Calculated properties

We ran r2SCAN+rVV10 on NbLaF7 (space group P-1, No. 2) and found that its unit cell volume is 227.3 Å³ and its number of formula units Z is 2. We ran HSEsol on CuLiO (space group I4/mmm, No. 139) and found that its unit cell volume is 265.4 Å³, its number of formula units Z is 8 and its volume per atom is 11.06 Å³. We ran SevenNet-0 (machine-learned potential) on ordered K1.5Na0.5Te (space group P-4m2, No. 115) and found that its unit cell volume (6 atoms) is 260.8 Å³. We ran DFT (r2SCAN) on MgInSn6 (space group P4/mmm) and found that its unit cell volume is 210.5 Å³ and its number of atoms in the cell is 8. When CuS2 (space group Pnnm, No. 58) is calculated with vdW-DF3-opt2, the unit cell volume (Z = 2) is 97.92 Å³ and the volume per atom is 16.32 Å³. When hexagonal diamond Sn (space group P63/mmc) is calculated with PET-OMAD-S (machine-learned potential), the unit cell volume is 139.1 Å³, the number of atoms in the cell is 4 and the volume per atom is 34.78 Å³. We ran WC on AlGaIn2O6 (space group P-6m2, No. 187) and found that its unit cell volume is 113.9 Å³ and its number of formula units Z is 1. We ran DFT-PBEsol on NaCl-type CdS and found that its unit cell volume is 156.7 Å³ and its number of formula units Z is 4. When SnGeSe2 (space group R-3m, No. 166) is calculated with rVV10, the unit cell volume (hexagonal axes) is 314.2 Å³ and the number of formula units Z is 3. We ran DFT (r2SCAN) on GaVTiC (space group P-6m2, No. 187) and found that its unit cell volume is 100.6 Å³, its number of atoms in the cell is 8 and its volume per atom is 12.58 Å³. When CoCa2Te3O9 (space group P-1, No. 2) is calculated with PBE+U, the unit cell volume (30 atoms) is 487.5 Å³. When AlW2Nb (space group Immm, No. 71) is calculated with HISS (remark: doubtful: it relaxed to a cell whose proportions differ from the given one's by over 8%), the unit cell volume is 129.2 Å³ and the number of formula units Z is 2. When MgBa (space group Cmcm, No. 63) is calculated with hybrid DFT (HSE06) (remark: doubtful: it relaxed to a cell whose proportions differ from the given one's by over 8%), the unit cell volume (Z = 4) is 357.4 Å³ and the volume per atom is 44.68 Å³. We ran r2SCAN+rVV10 on NiRhSc2 (space group P4/mmm, No. 123) and found that its unit cell volume is 63.69 Å³ and its number of atoms in the cell is 4. When Ni2GeSe (space group Pmma, No. 51) is calculated with r2SCAN+rVV10, the unit cell volume is 114.2 Å³ and the number of formula units Z is 2. We ran DFT-PBEsol on GeSi11 (space group C222, No. 21) and found that its unit cell volume is 366.9 Å³ and its number of atoms in the cell is 24. When AlGa5InSb7 (space group R3m, No. 160) is calculated with PET-OMat-S (machine-learned potential), the unit cell volume (hexagonal axes, 42 atoms) is 1300 Å³. When Hg4TlF5 (space group P4/nmm, No. 129) is calculated with r2SCAN+rVV10, the unit cell volume is 364.4 Å³ and the number of formula units Z is 2. When PbInLi2 (space group Fm-3m, No. 225) is calculated with DFT-PBEsol, the unit cell volume is 322.1 Å³ and the number of formula units Z is 4. When beta-cristobalite-type GeO2 (space group I-42d, No. 122) is calculated with DFT (r2SCAN), the unit cell volume is 193.0 Å³, the number of atoms in the cell is 12 and the volume per atom is 16.08 Å³. When InBa2SbSe5 (space group Cmc21, No. 36) is calculated with RPBE, the unit cell volume is 1173 Å³ and the number of formula units Z is 4. We ran hybrid DFT (HSE06) on CrAsS2 (space group C2/m, No. 12) and found that its unit cell volume (8 atoms) is 153.1 Å³ and its volume per atom is 19.14 Å³. We ran DFT-PBEsol on SnTiO4 (space group I41md, No. 109) and found that its unit cell volume (Z = 4) is 270.7 Å³. We ran DFT-PBEsol on CaAg (space group Cmcm) and found that its unit cell volume is 206.7 Å³ and its number of formula units Z is 4.